DFT results

Cd2HgSe2S in Cm was studied in vdW-DF-C09, where its unit-cell volume (24 atoms) equals 647.5 Å³ and its volume per atom equals 26.98 Å³.
Within CHGNet 0.3.0 (machine-learned potential), rhombohedral NiMgTi2O6 in R3 is found to have a unit-cell volume (hexagonal axes, Z = 3) of 313.3 Å³ and a volume per atom of 10.44 Å³.
monoclinic YCu2ScTe4 in P2/m was studied in r²SCAN+rVV10, where its unit-cell volume equals 214.3 Å³ and its number of formula units Z equals 1.
tetragonal Rb2MgI4 in I4/mmm was studied in BLYP, where its unit-cell volume (14 atoms) equals 684.4 Å³.
Within rVV10, monoclinic manganese tetrathiomolybdate in P2/m (remark: doubtful) is found to have a unit-cell volume of 111.5 Å³ and a number of formula units Z of 1.
rhombohedral CaLa2IrO6 in R-3 was studied in r2SCAN meta-GGA, where its unit-cell volume (hexagonal axes) equals 413.1 Å³ and its number of atoms in the cell equals 30.
trigonal Cu5Te4 in P-3m1 was studied in r2SCAN meta-GGA, where its unit-cell volume (9 atoms) equals 200.8 Å³ and its volume per atom equals 22.31 Å³.
Within MACE-MPA-0 (machine-learned potential), cubic InAu2Sn in F-43m is found to have a unit-cell volume (Z = 4) of 352.7 Å³.